Simulation summary

Calculations on trigonal ThKRbBr6 [P-31c] with hybrid DFT (HSE06) yield a calculated energy gap of 5.68 eV.
With hybrid DFT (HSE06), we obtain for tetragonal MoTaFeO6 [P42nm] a calculated energy gap of 1.39 eV.
With HISS, we obtain for rhombohedral BaB2PbO6 [R-3] a lowest zone-centre optic mode frequency (negative when imaginary) of 85.99 cm⁻¹.
Calculations on tetragonal Ni2ZrCa [P4/mmm] with DFT (r2SCAN) yield an electric field gradient Vzz at Ca of -3.25 ×10²¹ V/m², an EFG asymmetry parameter η at the Ca site of 0.00, a magnitude of the Ca quadrupole coupling constant of 3.20 MHz, a highest ν_NQR(Ca) of 0.686 MHz, an electric field gradient Vzz at Zr of 7.54 ×10²¹ V/m² and an EFG asymmetry parameter η at the Zr site of 0.00.